First-principles data

Task: estimate the r2SCAN meta-GGA result for monoclinic IrPt4Cu7Au2Ga2 (P2/m).
Answer: unit cell volume (Z = 1) 220.6 Å³

Task: estimate the HSE06 hybrid DFT result for tetragonal PtAg2Cu4 (I4/mmm).
Answer: unit cell volume (Z = 2) 218.4 Å³

Task: estimate the DFT (PBEsol) result for rhombohedral Mg2BiSbO6 (R-3).
Answer: unit cell volume (hexagonal axes) 396.3 Å³, number of atoms in the cell 30 and volume per atom 13.21 Å³

Task: estimate the r2SCAN+D3(BJ) result for 2H-NbTe2 (P63/mmc).
Answer: unit cell volume (6 atoms) 163.2 Å³

Q: What does r2SCAN meta-GGA give for MnFe2Pb3 (Cmmm)?
A: The unit cell volume is 255.7 Å³, the number of formula units Z is 2 and the volume per atom is 21.31 Å³.

Q: What does r2SCAN meta-GGA give for trigonal SnGe4Pb (P3m1)?
A: The unit cell volume (Z = 1) is 166.8 Å³.

Q: What does r2SCAN meta-GGA give for rhombohedral Ba2LaRuO6 (R-3)?
A: The unit cell volume (hexagonal axes) is 470.4 Å³ and the number of formula units Z is 3.

Q: What does r2SCAN meta-GGA give for NaGaH3 (P21/c)?
A: The unit cell volume (Z = 4) is 284.0 Å³.

Task: estimate the PET-OMat-S (machine-learned potential) result for hexagonal ordered Hg0.5Zn0.5S (P6_3mc).
Answer: unit cell volume 187.4 Å³, number of atoms in the cell 8 and volume per atom 23.42 Å³

Q: What does r2SCAN meta-GGA give for tetragonal NiPd4 (I4/m)?
A: The unit cell volume (10 atoms) is 143.0 Å³.

Q: What does r2SCAN meta-GGA give for tetragonal Sc5RhIr4 (P4/mmm)?
A: The unit cell volume is 165.6 Å³ and the number of atoms in the cell is 10.

Q: What does SevenNet-l3i5 (machine-learned potential) give for orthorhombic InCuO (Cmme) (remark: doubtful: it relaxed to a cell whose proportions differ from the given one's by over 8%)?
A: The unit cell volume is 211.6 Å³ and the number of atoms in the cell is 12.

Q: What does DFT (PBEsol) give for monoclinic Li2HfBr2I4 (C2/m)?
A: The unit cell volume (Z = 2) is 638.6 Å³ and the volume per atom is 35.48 Å³.

Q: What does r2SCAN meta-GGA give for yavapaiite-type BaMo(PO4)2?
A: The unit cell volume is 341.0 Å³ and the number of formula units Z is 2.

Task: estimate the DFT-LDA result for tetragonal Sr2NbWO6 (P4/m).
Answer: unit cell volume 122.8 Å³ and number of atoms in the cell 10

Task: estimate the DFT (PBE) result for orthorhombic DyMn3P3 (Pnma).
Answer: unit cell volume 447.2 Å³ and number of atoms in the cell 28

Q: What does HSE06 hybrid DFT give for triclinic CsIr(SO4)2 (P-1)?
A: The unit cell volume (12 atoms) is 182.2 Å³ and the volume per atom is 15.18 Å³.

Q: What does r2SCAN+U give for KBa2NpO5 (Immm)?
A: The unit cell volume is 353.0 Å³ and the number of atoms in the cell is 18.

Task: estimate the rev-vdW-DF2 result for Mo4SeTe7 (Pm).
Answer: unit cell volume 297.3 Å³ and number of atoms in the cell 12

Task: estimate the HSE06 hybrid DFT result for monoclinic Sr2LaAlO5 (P2_1/c).
Answer: unit cell volume 529.6 Å³ and number of formula units Z 4

Task: estimate the r2SCAN meta-GGA result for tetragonal Ca5Mg (P4/mmm).
Answer: unit cell volume 235.9 Å³ and number of atoms in the cell 6

Q: What does MACE-MPA-0 (machine-learned potential) give for rhombohedral Ti2Ag2C (R-3m)?
A: The unit cell volume (hexagonal axes, 15 atoms) is 227.0 Å³.

Task: estimate the r2SCAN meta-GGA result for orthorhombic Zn2GePbAs4 (Fmm2).
Answer: unit cell volume (Z = 4) 783.7 Å³ and volume per atom 24.49 Å³

Q: What does DFT (PBEsol) give for orthorhombic CsAuCaTe2 (Cmme)?
A: The unit cell volume (20 atoms) is 759.3 Å³ and the volume per atom is 37.96 Å³.